Calculated properties

Calculations on monoclinic Cu3HfO5 (copper hafnium oxide) (Cm) with r2SCAN meta-GGA yield a formation energy per atom of -1.59 eV/atom.
Calculations on AsCl5 (P4/nmm) with r²SCAN+rVV10 yield a formation energy per atom of -0.60 eV/atom.
Calculations on monoclinic BaCa2Pb3S6 (barium calcium lead sulfide) (C2/m) with r²SCAN+rVV10+SOC yield a formation energy per atom of -1.53 eV/atom.
Calculations on triclinic Cu2InS3ScTe (P1) with vdW-DF3-opt2 yield a formation energy per atom of -0.78 eV/atom.
With r2SCAN meta-GGA, we obtain for tetragonal Ti-Ir-Pd compound Ti3Ir2Pd (P4/mmm) a formation energy per atom of -0.82 eV/atom.
Calculations on monoclinic Ba3SrZn4O8 (barium strontium zinc oxide) (Pm) with DFT (PBEsol) yield a formation energy per atom of -2.11 eV/atom.
Calculations on tetragonal Mn-Pt-Al compound MnPt9Al2 (P4/mmm) with r2SCAN meta-GGA yield a formation energy per atom of -0.65 eV/atom.
Calculations on rhombohedral Al4CdSb4Te (R3m) with HSE06 hybrid DFT (remark: doubtful: it includes the strain energy of another functional's geometry) yield a formation energy per atom of -0.33 eV/atom.